First-principles data

## orthorhombic LaScO3, O vacancy defect (v_O), 4c site (0.47, 0.25, 0.6), most favorable growth conditions for this defect
r2SCAN with HSE06 band edges results
remark: further charges may be stable
defect formation energy at the valence band maximum (q = +2): -6.81 eV
defect formation energy at the valence band maximum (q = +1): -3.63 eV
defect formation energy at the valence band maximum (q = 0): 0.52 eV

## PNF2 (space group Cmc2_1, orthorhombic), N vacancy defect (v_N), growth conditions giving the lowest defect formation energy
r2SCAN+rVV10 with HSE06 band edges results
defect formation energy at the valence band maximum (q = +1): -1.01 eV
defect formation energy at the valence band maximum (q = 0): 2.20 eV
defect formation energy at the valence band maximum (q = -1): 6.08 eV